{"formula": "GeS", "sg": "Amm2", "xc": "r²SCAN+rVV10", "volume of the conventional unit cell [Å³]": 256.3, "number of formula units Z": 6}
{"formula": "trigonal Mg2CdP2", "sg": "P-3m1, no. 164", "xc": "r²SCAN+rVV10", "cell volume V [Å³]": 100.2, "number of formula units Z": 1}
{"formula": "orthorhombic Nb5Sn", "sg": "Cmmm, no. 65", "xc": "r²SCAN", "conventional cell volume [Å³]": 222.2, "number of atoms in the cell": 12, "volume per atom [Å³]": 18.52}
{"formula": "tetragonal BeAg2TiS4", "sg": "I-42m, no. 121", "xc": "r²SCAN", "unit cell volume [Å³]": 323.5, "number of atoms in the cell": 16}
{"formula": "NbPd6Sb", "sg": "P4/mmm", "xc": "HSE06", "conventional cell volume (8 atoms) [Å³]": 125.1, "volume per atom [Å³]": 15.64}
{"formula": "LuZrNO2", "sg": "Imma", "xc": "r²SCAN", "conventional cell volume [Å³]": 259.9, "number of formula units Z": 4}
{"formula": "tetragonal LaCuAuGe2", "sg": "I-4m2, no. 119", "xc": "vdW-DF3-opt1", "cell volume V [Å³]": 192.3, "number of atoms in the cell": 10, "volume per atom [Å³]": 19.23}
{"formula": "rhombohedral AlGa3SbP3", "sg": "R3m, no. 160", "xc": "PET-OMAD-S (machine-learned potential)", "unit cell volume (hexagonal axes, 24 atoms) [Å³]": 530.5}
{"formula": "orthorhombic TaSi2C3", "sg": "Imm2, no. 44", "xc": "BEEF-vdW", "cell volume [Å³]": 140.0, "number of formula units Z": 2, "volume per atom [Å³]": 11.67}
{"formula": "hexagonal NbCu3", "sg": "P63/mmc, no. 194", "xc": "PET-OMat-S (machine-learned potential)", "unit cell volume (Z = 2) [Å³]": 108.9}
{"formula": "tetragonal SrMgSn3", "sg": "I-4m2, no. 119", "xc": "LDA", "cell volume V [Å³]": 278.7, "number of atoms in the cell": 10}
{"formula": "trigonal BiAlPAs", "sg": "P3m1, no. 156", "xc": "PBEsol", "unit-cell volume [Å³]": 108.6, "number of atoms in the cell": 4}